DFT results

YHg (Pm-3m, No. 221) by r2SCAN+rVV10 → unit cell volume 50.08 Å³, number of atoms in the cell 2
LiZr2NiIn (Cmmm, No. 65) by DFT (PBE) → unit cell volume (20 atoms) 370.1 Å³
Li2MgPbSe4 (I-4) by DFT-LDA → unit cell volume 400.3 Å³, number of atoms in the cell 16, volume per atom 25.02 Å³
ordered Mg0.5CdZn0.5SO (Amm2, No. 38) by SevenNet-l3i5 (machine-learned potential) → unit cell volume (16 atoms) 314.9 Å³, volume per atom 19.68 Å³
Sc4AgZn (P4/mmm, No. 123) by DFT (PBEsol) → unit cell volume 123.6 Å³, number of atoms in the cell 6
Zr2SnO5 (P21/c, No. 14) by HSE06 hybrid DFT → unit cell volume 425.3 Å³, number of atoms in the cell 32
Rh2Pt3Sn (Fddd, No. 70) by r2SCAN meta-GGA → unit cell volume (Z = 8) 743.0 Å³
Sr2MgLi (P4mm, No. 99) by r2SCAN meta-GGA → unit cell volume 149.7 Å³, number of formula units Z 1
BiAsN2F2 (C2/c, No. 15) by MACE-MPA-0+D3(BJ) (machine-learned potential) → unit cell volume (Z = 4) 393.8 Å³
Zr2NbCN2 (Imm2, No. 44) by DFT (PBEsol) → unit cell volume (Z = 2) 139.4 Å³, volume per atom 11.62 Å³
Sr2Sb2O2Se3 (C2/m, No. 12) by r2SCAN meta-GGA → unit cell volume (18 atoms) 431.3 Å³, volume per atom 23.96 Å³
CsCuWS4 (I-4, No. 82) by HSE06+D3 → unit cell volume 352.1 Å³, number of formula units Z 2